Calculated properties

compound; space group; system; method; remark; result
Zr5Co2Ga; I4/mcm; -; r²SCAN; -; "Zr 4d partial density of states at the Fermi level per eV per Zr atom 0.85; Co 3d partial density of states at the Fermi level per eV per Co atom 0.69; Ga 4s partial density of states at the Fermi level per eV per Ga atom 0.028; Ga 4p partial density of states at the Fermi level per eV per Ga atom 0.29"
Hf3Te2 (001) (I4/mmm) grown on K2Se3 (010) (Cmc21); -; -; r2SCAN+rVV10; -; "shortest distance across the interface 3.62 Å; interface dipole potential 0.90 eV"
BeTe (110) (F-43m) grown on Ba2MgWO6 (110) (Fm-3m); -; -; r2SCAN+rVV10; -; "work of interfacial separation 0.83 J m⁻²; shortest distance across the interface 1.55 Å; interface dipole potential 1.79 eV"
C15H20Cl2NRh; P21/m; -; r2SCAN+rVV10; -; calculated energy band gap 2.6 eV
Sc6Au2CO; Fm-3m; -; r²SCAN; -; "⟨q_Bader⟩(Sc) 1.58 e; ⟨q_Bader⟩(Au) -2.80 e; ⟨q_Bader⟩(C) -2.32 e; ⟨q_Bader⟩(O) -1.56 e"
barium lead fluoride BaPbF4; P4/mmm; -; PBEsol+D3; -; minimum optical phonon frequency ω_min at the Γ point (imaginary modes negative) 78.12 cm⁻¹
ThCr2Si2-type RbCo2Se2; I4/mmm; -; r²SCAN; -; "shear elastic modulus 26.4 GPa; tensile modulus 65.1 GPa; Poisson ratio 0.23; ρ_calc 5.46 g/cm³; bulk modulus under hydrostatic loading 40.1 GPa; universal anisotropy index A^U 0.17"
TaS2 on Si(001); -; -; r²SCAN; -; γ_int 0.49 J m⁻²
niobium silicide Nb10Si7; P-31m; v_{Si}[0] (6-fold site), 34-atom simulation cell; HSEsol; doubtful: the average over energy may be far from the value at the Fermi level itself, and can even change the other way; electronic DOS in a window of about ±0.4 eV centered on the Fermi energy 0.450 states/eV per atom
francium manganese titanium sulfide Fr2MnTiS4; Fddd; -; HSE; -; "calculated min. direct gap 2.82 eV; calculated Eg (with SOC) 2.31 eV"
intermetallic CuAu2Zn6; C2/m; -; r²SCAN; -; "⟨V_Bader⟩(Cu) 12.5 Å^3; ⟨V_Bader⟩(Au) 20.4 Å^3; ⟨V_Bader⟩(Zn) 12.7 Å^3"
americium scandium antimonide AmScSb; P4/nmm; -; r2SCAN+rVV10; -; "unscreened plasma frequency 2.04 eV; square root of the mean-square Fermi velocity 2.94 ×10⁵ m/s; bulk resistivity × electron mean free path 36.0 ×10⁻¹⁶ Ω m²; lowest free-carrier plasma energy 1.73 eV; largest intraband plasma frequency 2.18 eV; ρλ product along the best axis 31.7 ×10⁻¹⁶ Ω m²"
sodium gadolinium fluoride Na2GdF6; P321; -; r²SCAN; -; "⟨q_Bader⟩(Na) 0.91 e; ⟨q_Bader⟩(Gd) 2.36 e; ⟨q_Bader⟩(F) -0.70 e"
Na2LiIrO4; P2/m; at 600 K; r²SCAN; -; "wavenumber below which vibrational modes carry 50% of the heat current 101 cm⁻¹; wavenumber below which vibrational modes carry 90% of the heat current 479 cm⁻¹"
nickel oxide Ni3O8; R-3; -; r²SCAN; -; volume per atom 9 A^3/atom
In13.6Mg9.9Sn7W6.3O63.2 glass; -; -; r2SCAN+rVV10; a learned potential made the glass; "Cahill–Pohl κ_min at 300 K 0.89 W m-1 K-1; high-temperature limit of the Cahill-Pohl minimum thermal conductivity 0.99 W m-1 K-1; compressional wave velocity 4.72 km/s; transverse sound velocity 2.46 km/s"